Calculated properties

Crystal & Space group & System & Theory & Remark & Result \\
\hline
chalcopyrite magnesium germanium phosphide & - & native Ge interstitial & r2SCAN with HSE06 band edges & - & transition level ε(2+/+) measured from the VBM 0.78 eV; transition level ε(2+/+) measured down from the CBM 1.33 eV \\
Zn$_{3}$Te$_{2}$Se & No. 9 & Te antisite on the Zn site, site 4a at 0.03 0.42 0.02 & r2SCAN+rVV10 with HSE06 band edges & - & transition level ε(2+/+) measured from the VBM 0.18 eV; transition level ε(2+/+) measured down from the CBM 2.04 eV; transition level ε(+/0) measured from the VBM 0.76 eV; transition level ε(+/0) measured down from the CBM 1.47 eV; transition level ε(0/-) measured from the VBM 1.32 eV; transition level ε(0/-) measured down from the CBM 0.90 eV \\
diamond (carbon) & - & Be-Be pair ($\mathrm{Be_{C}}$–$\mathrm{Be_{C}}$) & r2SCAN & - & transition level ε(+/0) measured from the VBM -0.03 eV; transition level ε(0/-) measured from the VBM 0.81 eV; transition level ε(-/2-) measured from the VBM 1.41 eV \\
CdInPS & No. 160 & substitutional Y on the Cd site & HSE06 & - & transition level ε(+/0) measured from the VBM 1.56 eV; transition level ε(+/0) measured down from the CBM 0.01 eV \\
Hg$_{3}$CdS$_{4}$ & No. 31 & S antisite on the Hg site, site 4b at 0.25 0.33 0.5 & r2SCAN+rVV10 with HSE06 band edges & further charges may be stable & transition level ε(2+/+) measured from the VBM 0.30 eV; transition level ε(2+/+) measured down from the CBM 0.59 eV; transition level ε(+/0) measured from the VBM 0.56 eV; transition level ε(+/0) measured down from the CBM 0.33 eV \\
ZnAlON & No. 26 & N antisite on the O site & r2SCAN with HSE06 band edges & - & transition level ε(0/-) measured from the VBM 1.20 eV; transition level ε(0/-) measured down from the CBM 2.24 eV \\
chalcopyrite zinc tin phosphide & No. 122 & native P interstitial & r2SCAN with HSE06 band edges & - & transition level ε(+/0) measured from the VBM 0.66 eV; transition level ε(+/0) measured down from the CBM 1.01 eV; transition level ε(0/-) measured from the VBM 1.19 eV; transition level ε(0/-) measured down from the CBM 0.49 eV \\
δ-gallium selenide & No. 186 & substitutional I on the Se site, site 2a at 0 0 0.36 & HSE06 & - & transition level ε(+/0) measured from the VBM 1.39 eV; transition level ε(+/0) measured down from the CBM 0.47 eV; transition level ε(0/-) measured from the VBM 1.43 eV; transition level ε(0/-) measured down from the CBM 0.43 eV \\
Mg3P2 & Ia-3 & O on P's site, site 24d at 0.27 0 0.25 & HSE06 & - & transition level ε(+/0) measured from the VBM 1.97 eV; transition level ε(+/0) measured down from the CBM 0.27 eV; transition level ε(0/-) measured from the VBM 2.13 eV; transition level ε(0/-) measured down from the CBM 0.11 eV \\
Pb$_{4}$ZrTi$_{3}$O$_{12}$ (PZT 25/75) & No. 107 & substitutional Tl on the Pb site & HSE06 & - & transition level ε(+/-) measured from the VBM 0.76 eV; transition level ε(+/-) measured down from the CBM 2.57 eV \\
diamond-cubic Ge & Fd-3m & vacancy of Ge next to interstitial Li & r2SCAN & the atom fills the vacancy & transition level ε(-/2-) measured from the VBM 0.22 eV; transition level ε(2-/3-) measured from the VBM 0.35 eV \\
ScAlCO & No. 186 & substitutional Mg on the Al site & r2SCAN with HSE06 band edges & further charges may be stable & transition level ε(0/-) measured from the VBM 0.29 eV; transition level ε(0/-) measured down from the CBM 1.89 eV \\
KCu$_{2}$NbSe$_{4}$ & No. 40 & native Se interstitial & r2SCAN+rVV10 with HSE06 band edges & - & transition level ε(0/-) measured from the VBM 1.83 eV; transition level ε(0/-) measured down from the CBM 0.38 eV; transition level ε(-/2-) measured from the VBM 2.17 eV; transition level ε(-/2-) measured down from the CBM 0.04 eV \\
Sc3GaO6 & R-3 & Cl on O's site, site 18f at 0.03 0.21 0.4 & r2SCAN with HSE06 band edges & - & transition level ε(+/-) measured from the VBM 5.21 eV; transition level ε(+/-) measured down from the CBM 1.05 eV \\
tetragonal zirconium dioxide & - & interstitial Cr & HSE06 & further charges may be stable & transition level ε(5+/4+) measured from the VBM 1.27 eV; transition level ε(5+/4+) measured down from the CBM 4.44 eV; transition level ε(4+/3+) measured from the VBM 1.43 eV; transition level ε(4+/3+) measured down from the CBM 4.29 eV; transition level ε(3+/+) measured from the VBM 3.91 eV; transition level ε(3+/+) measured down from the CBM 1.81 eV \\
AgHg$_{2}$GaS$_{4}$ & No. 121 & Hg antisite on the Ga site & r2SCAN with HSE06 band edges & - & transition level ε(+/-) measured from the VBM 0.36 eV; transition level ε(+/-) measured down from the CBM 0.83 eV \\
CaSeO$_{4}$ (calcium selenate) & No. 88 & substitutional Mg on the Ca site & r2SCAN with HSE06 band edges & further charges may be stable & transition level ε(+/0) measured from the VBM 1.02 eV; transition level ε(+/0) measured down from the CBM 4.75 eV \\
MgCdSi2As4 & I-4 & Fe on Mg's site & r2SCAN with HSE06 band edges & - & transition level ε(+/0) measured from the VBM 0.27 eV; transition level ε(+/0) measured down from the CBM 1.61 eV; transition level ε(0/-) measured from the VBM 1.33 eV; transition level ε(0/-) measured down from the CBM 0.55 eV \\
Zn$_{2}$Ge$_{2}$AsP$_{3}$ & No. 5 & Ge vacancy defect & HSE06 & - & transition level ε(+/0) measured from the VBM 0.15 eV; transition level ε(+/0) measured down from the CBM 1.65 eV; transition level ε(0/2-) measured from the VBM 1.52 eV; transition level ε(0/2-) measured down from the CBM 0.28 eV; transition level ε(2-/4-) measured from the VBM 1.74 eV; transition level ε(2-/4-) measured down from the CBM 0.06 eV \\
ZrSe$_{3}$ (zirconium triselenide) & No. 11 & substitutional As on the Se site, site 2e at 0.61 0.25 0.83 & HSE06 & - & transition level ε(+/0) measured from the VBM 0.12 eV; transition level ε(+/0) measured down from the CBM 0.92 eV; transition level ε(0/-) measured from the VBM 0.55 eV; transition level ε(0/-) measured down from the CBM 0.49 eV \\
BaTiO$_{3}$ (BTO) & No. 20 & interstitial H & DD-RSH-CAM & further charges may be stable & transition level ε(+/0) measured from the VBM 4.19 eV \\
indium-gallium-zinc-oxygen glass (14.3 at.% In, 14.3 at.% Ga, 14.3 at.% Zn and 57.1 at.% O) & - & In antisite on the Ga site, mean over sites & HSE06 & this method failed its lab check; a learned potential made the glass; only 2 of 6 sites gave a value & transition level ε(0/2-) measured from the VBM 3.91 eV; transition level ε(0/2-) measured down from the CBM -1.17 eV \\
Sr$_{4}$Bi$_{2}$O$_{9}$ & No. 14 & substitutional Sn on the Bi site, site 2b at 0.5 0 0 & r2SCAN with HSE06 band edges & further charges may be stable & transition level ε(+/-) measured from the VBM 0.84 eV; transition level ε(+/-) measured down from the CBM 1.52 eV \\
MgSn$_{2}$O$_{3}$ & No. 62 & native Mg interstitial & r2SCAN with HSE06 band edges & further charges may be stable & transition level ε(2+/0) measured from the VBM 1.05 eV; transition level ε(2+/0) measured down from the CBM 0.57 eV \\